Crystal, Space group, Case, Theory, Sommerfeld coefficient γ [mJ/(mol K²)]
Ti2Co3Ni2Al3, P4mm, +1.5% uniaxial strain along [100], PBEsol+DMFT, 25.28
CaCuO2, P4/mmm, +3.6% shear strain between [001] and [100], PBEsol+DMFT, 3.664